1. Ga4SnSb2Se (space group I-42m), (001) surface, terminated by half a layer of Ga, with 2 Sb beneath, from the bulk band edges: r2SCAN+rVV10 valence band maximum below the vacuum level 4.5 eV